| Compound | Space group | Functional | Remark | Result | experimental value |
|---|---|---|---|---|---|
| Sr3PdAu3 | C2/m | r2SCAN meta-GGA | - | E_hull 14 meV/atom; cohesive energy 3.59 eV atom⁻¹; electronic density of states at the Fermi level N(E_F) 0.37 per eV per atom; γ_band 6.16 mJ/(mol K²); density 8.28 g/cm3; E_form (SOC) -0.764 eV atom⁻¹ | - |
| Ti2NbPt9 | P4/mmm | r2SCAN meta-GGA | - | E_hull 55 meV/atom; cohesive energy 6.38 eV atom⁻¹; electronic density of states at the Fermi level N(E_F) 0.66 per eV per atom; γ_band 18.5 mJ/(mol K²); density 17.6 g/cm3; E_form (SOC) -0.781 eV atom⁻¹ | - |
| ScNi9Sb2 | P4/mmm | r2SCAN meta-GGA | - | E_hull 92 meV/atom; cohesive energy 4.45 eV atom⁻¹; electronic density of states at the Fermi level N(E_F) 0.36 per eV per atom; γ_band 10.3 mJ/(mol K²); density 9.05 g/cm3; E_form (SOC) -0.195 eV atom⁻¹ | - |
| Au4Zn3Ga | I4/mmm | r2SCAN meta-GGA | - | E_hull 62 meV/atom; cohesive energy 2.78 eV atom⁻¹; electronic density of states at the Fermi level N(E_F) 0.22 per eV per atom; γ_band 4.08 mJ/(mol K²); density 13.78 g/cm3; E_form (SOC) -0.173 eV atom⁻¹ | - |
| Ta6O | C2/m | r2SCAN meta-GGA | - | E_hull 9 meV/atom; cohesive energy 7.85 eV atom⁻¹; electronic density of states at the Fermi level N(E_F) 0.52 per eV per atom; γ_band 8.54 mJ/(mol K²); density 16.06 g/cm3; E_form (SOC) -0.626 eV atom⁻¹ | - |
| W4Mo4Cr | Fmmm | r2SCAN meta-GGA | - | E_hull 80 meV/atom; cohesive energy 6.36 eV atom⁻¹; electronic density of states at the Fermi level N(E_F) 0.47 per eV per atom; γ_band 9.99 mJ/(mol K²); density 14.07 g/cm3; E_form (SOC) 0.081 eV atom⁻¹ | - |
| Mg3Ag2Sn | P4/mmm | r2SCAN meta-GGA | - | E_hull 55 meV/atom; cohesive energy 2.51 eV atom⁻¹; electronic density of states at the Fermi level N(E_F) 0.31 per eV per atom; γ_band 4.44 mJ/(mol K²); density 5.67 g/cm3; E_form (SOC) -0.154 eV atom⁻¹ | - |
| Ca2MgPtO6 | P21/c | r2SCAN meta-GGA | - | E_hull 51 meV/atom; cohesive energy 4.97 eV atom⁻¹; electronic density of states at the Fermi level N(E_F) 0.35 per eV per atom; γ_band 8.3 mJ/(mol K²); density 5.70 g/cm3; E_form (SOC) -2.133 eV atom⁻¹ | - |
| Co2S3 | P-31c | r2SCAN meta-GGA | - | E_hull 56 meV/atom; cohesive energy 4.12 eV atom⁻¹; electronic density of states at the Fermi level N(E_F) 0.31 per eV per atom; γ_band 3.60 mJ/(mol K²); density 4.79 g/cm3 | Co2S3 (phase not stated): density = 4.8 g/cm³ (cubic crystals) |
| Ta2Nb2Mo3 | R-3m | r2SCAN meta-GGA | - | E_hull 84 meV/atom; cohesive energy 6.60 eV atom⁻¹; electronic density of states at the Fermi level N(E_F) 0.80 per eV per atom; γ_band 13.23 mJ/(mol K²); density 11.78 g/cm3; E_form (SOC) -0.076 eV atom⁻¹ | - |
| ErIr3B2 | P6/mmm | r2SCAN meta-GGA | 4f levels left out | E_hull 5 meV/atom; electronic density of states at the Fermi level N(E_F) 0.30 per eV per atom; γ_band 4.20 mJ/(mol K²); density 16.01 g/cm3; E_form (SOC) -0.751 eV atom⁻¹ | ErIr3B2 (C2/m): density = 16.16 g/cm³ (calculated from unit cell, X-ray diffraction) |
| Zr9Mo4Rh | P63/mmc | r2SCAN meta-GGA | - | E_hull 6 meV/atom; cohesive energy 5.83 eV atom⁻¹; electronic density of states at the Fermi level N(E_F) 0.89 per eV per atom; γ_band 29.4 mJ/(mol K²); density 7.56 g/cm3 | - |